Simulation summary

According to r²SCAN and r²SCAN+rVV10, AgGaSiSe4 in No. 82 has an ordinary refractive index of 2.640 and a nc of 2.632.

According to the RPA on formation and cohesion (on r²SCAN's orbitals), WC-type vanadium mononitride has a formation energy E_f at the RPA level of -1.18 eV/atom. In the lab, VN (Fm-3m) shows a formation enthalpy of -217.2 kJ/mol (298 K).

According to r²SCAN+rVV10, ZrOF2 (zirconyl fluoride) in No. 29 (remark: without LO-TO splitting) has a top zone-centre optical mode of 748 cm^-1.

According to r2SCAN meta-GGA, Ti2MoAu in P4/mmm has a rigidity modulus of 46 GPa and a modulus of elasticity of 127 GPa.

According to r2SCAN meta-GGA, Rb4Ge3B6O17 in No. 9 has an energy above the convex hull of 0.0 meV atom⁻¹, a crystal binding energy relative to isolated atoms of 5.67 eV/atom and a density of 3.66 g/cm³.

At the DFT-LDA level, zinc-blende cadmium selenide (-1.5% uniaxial strain along [110]) (remark: without LO-TO splitting) shows a top zone-centre optical mode of 180 cm^-1. Experiment gives unstrained CdSe (zincblende, F-43m) a zone-centre TO phonon of 169 cm⁻¹ (300 K).

At the r²SCAN+rVV10 level, PrIr3B2 in No. 191 shows a {0001} Wulff area fraction of 0.1 %.

At the r2SCAN meta-GGA level, La8PdSn2 in No. 12 shows an E_form of -0.52 eV/atom.

According to r2SCAN meta-GGA, amorphous B51Si49 oxynitride with 22% N (remark: a learned potential made the glass) has a static dielectric constant of 4.177.

According to HSE06 + spin-orbit coupling, n-type carriers in BaSr2GaO4F in No. 140 has a maximum PF/τ at 300 K of 2.6 ×10¹⁰ W/(m K² s), a maximum PF/τ at 600 K of 7.0 ×10¹⁰ W/(m K² s) and a maximum PF/τ at 900 K of 13 ×10¹⁰ W/(m K² s).

According to r²SCAN+U, CuCoAs2O7 in No. 1 has a stiffness coefficient c11 of 157 GPa, a stiffness coefficient c12 of 96.5 GPa, a stiffness coefficient c13 of 78.2 GPa, a stiffness coefficient c22 of 182 GPa, a stiffness coefficient c23 of 81.2 GPa and a stiffness coefficient c33 of 155 GPa.

At the r²SCAN+rVV10 level, CsFeUSe3 in Cmcm shows a μ_Fe of 3.06 Bohr magnetons and a μ_U of -2.18 Bohr magnetons.

According to r²SCAN+rVV10 with HSE06 band edges, an orthorhombic YF3 (010)/rhombohedral GeTe (11-20) junction has a valence-band edge of YF3 above that of GeTe of -6.15 eV and a conduction-band edge of YF3 above that of GeTe of 3.46 eV.

According to r2SCAN meta-GGA, SrRuIn4 in Pmma has a Sr 4d partial density of states at the Fermi level per eV per Sr atom of 0.40, a Ru 4d partial density of states at the Fermi level per eV per Ru atom of 1.16, an In 5s partial density of states at the Fermi level per eV per In atom of 0.041 and an In 5p partial density of states at the Fermi level per eV per In atom of 0.44.

According to DFT (PBEsol), SrTaNO2 in No. 99 has an electron effective mass m* of 0.46 m_0.

At the HSE06 hybrid DFT level, a neutral Ga monovacancy in VNiGa in No. 194 (36-atom cell) shows an average DOS within approximately ±0.4 eV of the Fermi level of 0.531 states/eV per atom.